Compound & Space group & Case & Theory & Remark & Result \\
\hline
V$_{4}$Al$_{5}$ & I4/mmm & tungsten incorporated on the vanadium sublattice, 1 out of 12 & BEEF-vdW & doubtful: it includes the strain energy of another functional's geometry & substitution energy 0.46 eV \\
NiGe & P2$_{1}$3 & -1% [111] uniaxial strain & OFR2 & doubtful: the average over energy may be far from the value at the Fermi level itself, and can even change the other way & density of states within about 0.2 eV of the Fermi energy 0.411 states/eV per atom \\
α-TiNI & Pmmn & at 600 K & r²SCAN+rVV10 & - & v$_{median}$ of heat carriers along the axis of smallest κ 1.6 km/s; median lifetime of the phonons responsible for heat conduction along the hardest heat-flow direction 44 ps \\
BaAl$_{2}$O(BO$_{3}$)$_{2}$ & R32 & silicon incorporated on the aluminum sublattice & r²SCAN with HSE06 band edges & - & zero-phonon line (ZPL) for hole capture at q = 0 4.99 eV; lattice relaxation energy for hole capture by the 0 charge state 2.51 eV; average phonon energy for hole capture in charge state 0 94 meV; crossing-point barrier for nonradiative multiphonon hole capture by the center in charge state 0 0.62 eV; PL band maximum ħω_max for radiative capture of a VBM hole in charge state 0 2.49 eV; emission FWHM at room temperature for hole capture in charge state 0 1.17 eV \\
HfGe2 & Fddd & - & DFT-r2SCAN & - & real part of the dielectric constant at a wavelength of 633 nm 1.9; imaginary dielectric function ε$_{2}$(633 nm) 24 \\
Cu2CdGeTe4 & I-42m & -1.6% uniaxial strain along [001] & DFT-r2SCAN & - & mean atomic volume 28.5 A^3/atom \\
ordered Ba$_{0.5}$Sr$_{0.5}$F$_{2}$ & I4$_{1}$/amd & - & DFT-r2SCAN & - & single-crystal elastic constant C11 109 GPa; single-crystal elastic constant C12 48.1 GPa; single-crystal elastic constant C13 45.6 GPa; single-crystal elastic constant C33 105 GPa; single-crystal elastic constant C44 28.7 GPa; single-crystal elastic constant C66 28.5 GPa \\
Ag2Ga2TeSe3 & C2 & Ga on Ag's site & r²SCAN+rVV10 with HSE06 band edges & further charges may be stable & zero-phonon line (ZPL) for hole capture at q = 0 0.78 eV; lattice relaxation energy for hole capture by the 0 charge state 0.46 eV; average phonon energy for hole capture in charge state 0 12 meV; lower bound on the HR factor for hole capture at charge 0 37.3; crossing-point barrier for nonradiative multiphonon hole capture by the center in charge state 0 0.05 eV \\
Zr$_{2}$AlSi$_{2}$ & Immm & - & DFT-r2SCAN & - & single-crystal elastic constant C11 238 GPa; single-crystal elastic constant C12 110 GPa; single-crystal elastic constant C13 89.1 GPa; single-crystal elastic constant C22 195 GPa; single-crystal elastic constant C23 80.3 GPa; single-crystal elastic constant C33 278 GPa \\
BaSnO$_{2}$ & P2$_{1}$/c & - & DFT-r2SCAN & - & electron polaron coupling constant α 2.29; stabilisation energy of the electron polaron 93 meV; polaronic electron mass 1.1 m_e; dimensionless Fröhlich hole–phonon coupling constant 2.71; hole polaron binding energy 110 meV; effective mass of the hole polaron 1.8 m_e \\
ordered Sn$_{0.125}$Ge$_{0.125}$Si$_{0.75}$ & P3m1 & - & GFN1-xTB (tight binding) & - & density of states within about 0.2 eV of the Fermi energy 0.094 states/eV per atom \\
NASICON-type RbTi$_{2}$(PO$_{4}$)$_{3}$ & - & - & DFT-r2SCAN & - & E(VB) − E(VB−1) 0.02 eV \\